LaPt3Be2 in P6/mmm was studied in r²SCAN, harmonic, at constant volume, where its C_V(298 K) from r2SCAN harmonic phonons equals 132.6 J/(mol K).
Within r²SCAN, harmonic, at constant volume, Cs2Zr9Ru12Al5Sb2 in P-4m2 (element: Cs) is found to have a C_V(298 K) from r2SCAN harmonic phonons of 702 J/(mol K).